Calculated properties

Compound	Symmetry	Functional	Remark	Magnetic moment per formula unit [μB]
trigonal B2O8Si2Sr	P-3	r²SCAN	-	0.00
cubic KO3Ta	-	r2SCAN+rVV10	-	0.00
BaFeTeO6	P312	PBEsol+U	-	4.00
monoclinic BiIO6Zr	P2_1/c	r2SCAN+rVV10	-	0.00
La3TiAs5	P63/mcm	r2SCAN+rVV10	-	0.00
LiC3O6(PF6)	R-3	r²SCAN	-	0.00
orthorhombic FeRhZr2	Cmmm	mBEEF	another spin order may be lower	0.9
hexagonal C2ScTa	P6_3/mmc	r²SCAN	-	0.00
LiMgRhCl6	R3	r²SCAN	-	0.00
orthorhombic CoIr2W	Ama2	AM05	-	0.05
tetragonal EuLaO8PV	I-4m2	MS2	another spin order may be lower	6.0
ZrSn2Se4	Pbam	r2SCAN+rVV10	-	0.00